Task: estimate the MACE-MPA-0 (machine-learned potential) result for CuNi2Hf in P4/mmm.
Answer: frequency of the lowest Γ-point optical mode (negative values denote imaginary frequencies) 111.4 cm⁻¹

Q: What does DFT-PBEsol give for Ca3Ga3Ge2SbO14 in P321 (on the lattice of Sr3Ga3Ge2SbO14)?
A: The frequency of the lowest Γ-point optical mode (negative values denote imaginary frequencies) is -36.15 cm⁻¹.